DFT results

* MgSn₂ (#12), (110) slab, d_slab = 9.2 Å: r²SCAN workfunction 3.86 eV